Within harmonic phonons (r2SCAN+U, with PBEsol+U's Born charges), MnTe2O5 (No. 133) is found to have a minimum Γ-point optical phonon frequency using r2SCAN with a Hubbard U correction (imaginary modes negative) of 34 cm^-1, a centroid of the r2SCAN+U phonon DOS of 326 cm^-1, a phonon zero-point energy EZP from r2SCAN with a Hubbard U correction of 60.6 meV per atom, a maximum phonon frequency (r2SCAN+U) of 769 cm^-1, a single-axis r.m.s. atomic displacement √⟨u²⟩ of O at T = 0 K (r2SCAN with Hubbard U) of 0.0614 Å and an O mean force constant ⟨F⟩ from r2SCAN+U of 203 N/m.